DFT results

We ran r²SCAN on tetragonal Rh3PtGa4 [I4/mmm, No. 139] and found that its electron occupation of the 4d subshell per rhodium atom is 8.4, its mean energy of the filled rhodium 4d states measured from the Fermi level is -3.08 eV, its electron occupation of the 5d subshell per platinum atom is 9.0, its mean energy of the filled platinum 5d states measured from the Fermi level is -4.39 eV, its electron occupation of the 4s subshell per gallium atom is 1.0 and its mean energy of the filled gallium 4s states measured from the Fermi level is -8.27 eV.

When Nb2CuZn [P4/mmm] is calculated with r²SCAN, the bare intraband plasma frequency ħω_p is 5.66 eV, the minimum unscreened plasma energy over polarizations is 4.37 eV, the lowest plasmon energy is 16.07 eV, the αs (opaque sample) is 38 %, the visible light transmittance of a 10 nm film is 23 % and the energy width ΔE of the hyperbolic window is 0.00 eV.

We ran r²SCAN on tetragonal La2NiAuN [P4/mmm, No. 123] and found that its density of states at the Fermi level is 0.77 per eV per atom.

We ran r2SCAN+U+rVV10 on monoclinic Ag2NiBr6 [P21/c, No. 14] and found that its Vzz(Ag) is -5.10 ×10²¹ V/m², its asymmetry parameter of the electric field gradient at Ag is 0.14, its Vzz(Ni) is 7.16 ×10²¹ V/m², its asymmetry parameter of the electric field gradient at Ni is 0.08, its magnitude of CQ(Ni) is 28.0 MHz and its highest ν_NQR(Ni) is 14.0 MHz.